[HSE06] monoclinic Rb2NaVI6 (C2/m, No. 12): magnitude of the largest V magnetic moment within atomic spheres = 1.99 μB
[HSE06] monoclinic CrTa2O6 (P2_1/c, No. 14): magnitude of the largest Cr magnetic moment within atomic spheres = 3.12 μB